- Li$_5$CrCl$_8$ (space group #65): r2SCAN+U shear elastic modulus 16.5 GPa, Young modulus 40.8 GPa, Poisson's ratio σ 0.24, crystallographic density D$_x$ 2.31 g cm⁻³, bulk modulus B 25.7 GPa, universal anisotropy 0.21
- thallium gallium selenide (space group #140): r2SCAN+rVV10 m$_e$* (DOS) 0.38 m0, N$_c$ at 300 K 5.8e+18 cm^-3, energy offset of the second conduction band from the first 1.83 eV, hole effective mass m$_h$* 0.58 m0, density of states effective mass of holes 1.1 m0, VB effective density of states at 300 K 3e+19 cm^-3